DFT results

r2SCAN run on PtP2O6(101) slab in Pmna, outermost layer a half layer of O, subsurface O and P, from the bulk band edges finished: surface ionization energy = 8.05 eV
r2SCAN run on Ta12MoO33 in C2, (10-1) surface finished: surface ionization energy = 5.57 eV